GFN1-xTB (tight binding) gives monoclinic ordered Ga0.25Al0.75As in Cc a unit cell volume (32 atoms) of 711.7 Å³.

HSE06 predicts that rhombohedral cadmium indium oxide Cd2In2O5 in R3m has a volume of the unit cell (hexagonal axes) of 395.1 Å³, a number of atoms in the cell of 27 and a volume per atom of 14.63 Å³.

r2SCAN gives hexagonal cadmium platinum oxide Cd2Pt3O8 in P63mc a cell volume of 334.4 Å³ and a number of formula units Z of 2.

OFR2 predicts that trigonal Ti3C2N in P-3m1 has a conventional cell volume of 59.11 Å³, a number of atoms in the cell of 6 and a volume per atom of 9.852 Å³.

rev-vdW-DF2 gives hexagonal ScMoBe4 intermetallic in P-6m2 a unit cell volume (12 atoms) of 136.9 Å³.

r²SCAN+rVV10 gives monoclinic lithium uranium telluride Li2UTe3 in C2/m a unit cell volume of 674.9 Å³, a number of atoms in the cell of 24 and a volume per atom of 28.12 Å³.

r²SCAN+D3(BJ) predicts that triclinic AlClIBr in P1 has a volume of the conventional unit cell of 231.6 Å³ and a number of formula units Z of 2.

PET-OMat-S (machine-learned potential) predicts that orthorhombic Eu2Mg4SiGe3 in Amm2 has a unit cell volume of 451.0 Å³ and a number of formula units Z of 2.

GFN1-xTB (tight binding) predicts that trigonal GeSi5C6 in P3m1 has a cell volume (12 atoms) of 137.4 Å³.

LDA predicts that orthorhombic LiPbAlBi2 intermetallic in Pmmm has a conventional cell volume (5 atoms) of 148.9 Å³.

PBE predicts that chalcopyrite copper iron disulfide has a unit cell volume of 287.4 Å³ and a number of formula units Z of 4.

r2SCAN gives CuCrSnSe4 in Imma a unit cell volume of 618.8 Å³ and a number of atoms in the cell of 28.